Calculated properties

When Ti3Rh2Au3 (space group P-62m) is calculated with r2SCAN meta-GGA, the Ti 3d contribution to N(EF) in states per eV per Ti atom is 1.33, the Rh 4d contribution to N(EF) in states per eV per Rh atom is 0.17 and the Au 5d contribution to N(EF) in states per eV per Au atom is 0.17. We ran r2SCAN meta-GGA on Cr6NiRh5 (space group Immm) and found that its Cr 3d contribution to N(EF) in states per eV per Cr atom is 0.95, its Ni 3d contribution to N(EF) in states per eV per Ni atom is 0.68 and its Rh 4d contribution to N(EF) in states per eV per Rh atom is 0.72. We ran r2SCAN meta-GGA on Sc3Ni4Si4 (space group Immm) and found that its Sc 3d contribution to N(EF) in states per eV per Sc atom is 0.57, its Ni 3d contribution to N(EF) in states per eV per Ni atom is 0.41 and its Si 3p contribution to N(EF) in states per eV per Si atom is 0.27. When FeNi2Pt (space group I-4m2) is calculated with r2SCAN meta-GGA, the Fe 3d contribution to N(EF) in states per eV per Fe atom is 0.43, the Ni 3d contribution to N(EF) in states per eV per Ni atom is 1.34 and the Pt 5d contribution to N(EF) in states per eV per Pt atom is 0.35. When Zr2MnNi3 (space group P63/mmc) is calculated with r2SCAN meta-GGA, the Zr 4d contribution to N(EF) in states per eV per Zr atom is 1.16, the Mn 3d contribution to N(EF) in states per eV per Mn atom is 0.48 and the Ni 3d contribution to N(EF) in states per eV per Ni atom is 0.57. When Ba2SrCaPt (space group P4/mmm) is calculated with r2SCAN meta-GGA, the Ba 5d contribution to N(EF) in states per eV per Ba atom is 0.69, the Sr 4d contribution to N(EF) in states per eV per Sr atom is 0.47, the Ca 3d contribution to N(EF) in states per eV per Ca atom is 0.57 and the Pt 5d contribution to N(EF) in states per eV per Pt atom is 0.049. We ran r2SCAN meta-GGA on Sc2Cu2Sb (space group P4/mbm) and found that its Sc 3d contribution to N(EF) in states per eV per Sc atom is 0.55, its Cu 3d contribution to N(EF) in states per eV per Cu atom is 0.053, its Sb 5s contribution to N(EF) in states per eV per Sb atom is 0.009 and its Sb 5p contribution to N(EF) in states per eV per Sb atom is 0.087. When SrCa4Al5Sn (space group P-6m2) is calculated with r2SCAN meta-GGA, the Sr 4d contribution to N(EF) in states per eV per Sr atom is 0.24, the Ca 3d contribution to N(EF) in states per eV per Ca atom is 0.31, the Al 3p contribution to N(EF) in states per eV per Al atom is 0.33, the Sn 5s contribution to N(EF) in states per eV per Sn atom is 0.017 and the Sn 5p contribution to N(EF) in states per eV per Sn atom is 0.45. When La2MgAu4Sn3 (space group P-4m2) is calculated with r2SCAN meta-GGA, the La 5d contribution to N(EF) in states per eV per La atom is 0.66, the La 4f contribution to N(EF) in states per eV per La atom is 0.099, the Au 5d contribution to N(EF) in states per eV per Au atom is 0.068, the Sn 5s contribution to N(EF) in states per eV per Sn atom is 0.022 and the Sn 5p contribution to N(EF) in states per eV per Sn atom is 0.28. When SrPd4Ga2Al (space group R-3m) is calculated with r2SCAN meta-GGA, the Sr 4d contribution to N(EF) in states per eV per Sr atom is 0.64, the Pd 4d contribution to N(EF) in states per eV per Pd atom is 0.23, the Ga 4s contribution to N(EF) in states per eV per Ga atom is 0.078, the Ga 4p contribution to N(EF) in states per eV per Ga atom is 0.48 and the Al 3p contribution to N(EF) in states per eV per Al atom is 0.26. When ScMgPdIn (space group F-43m) is calculated with r2SCAN meta-GGA, the Sc 3d contribution to N(EF) in states per eV per Sc atom is 0.76, the Pd 4d contribution to N(EF) in states per eV per Pd atom is 0.098, the In 5s contribution to N(EF) in states per eV per In atom is 0.009 and the In 5p contribution to N(EF) in states per eV per In atom is 0.15. We ran r2SCAN meta-GGA on W5SiB2 (space group I4/mcm) and found that its W 5d contribution to N(EF) in states per eV per W atom is 0.66, its Si 3p contribution to N(EF) in states per eV per Si atom is 0.080 and its B 2p contribution to N(EF) in states per eV per B atom is 0.11. We ran r2SCAN meta-GGA on manganese antimonide (MnSb) (space group Pmma) and found that its Mn 3d contribution to N(EF) in states per eV per Mn atom is 0.51, its Sb 5s contribution to N(EF) in states per eV per Sb atom is 0.026 and its Sb 5p contribution to N(EF) in states per eV per Sb atom is 0.29. We ran r2SCAN meta-GGA on CaBe2Ge2-type GdIr2Si2 and found that its Gd 5d contribution to N(EF) in states per eV per Gd atom is 0.55, its Gd 4f contribution to N(EF) in states per eV per Gd atom is 0.038, its Ir 5d contribution to N(EF) in states per eV per Ir atom is 0.34 and its Si 3p contribution to N(EF) in states per eV per Si atom is 0.28. When Co21Al2B6 (space group Fm-3m) is calculated with r2SCAN meta-GGA, the Co 3d contribution to N(EF) in states per eV per Co atom is 1.02, the Al 3p contribution to N(EF) in states per eV per Al atom is 0.21 and the B 2p contribution to N(EF) in states per eV per B atom is 0.21. We ran r2SCAN meta-GGA on Ca4YPt5 (space group P4/mmm) and found that its Ca 3d contribution to N(EF) in states per eV per Ca atom is 0.10, its Y 4d contribution to N(EF) in states per eV per Y atom is 0.39 and its Pt 5d contribution to N(EF) in states per eV per Pt atom is 0.11.